First-principles data

Crystal	Symmetry	Theory	ΔE_hull [meV per atom]	Cohesive energy [eV atom⁻¹]	N(E_F) [per eV per atom]	Band value of the electronic specific heat coefficient [mJ/(mol K²)]	ρ [g/cm^3]
LiSr2RhO6	Fm-3m, cubic	r²SCAN	53	4.62	0.29	6.8	5.26